CsBiIn2Cl6 (R3) was studied in r²SCAN+rVV10, where its mean electron effective mass equals 1.70 electron masses.